First-principles data

Calculations on WNiB (Pnma, #62) with DFT (r2SCAN) yield a unit-cell volume of 122.6 Å³ and a number of formula units Z of 4.